Computed values

[DFT (PBEsol)] trigonal ordered Sr0.5Ca0.5PtGa (space group P-3m1): volume of the unit cell (6 atoms) = 129.9 Å³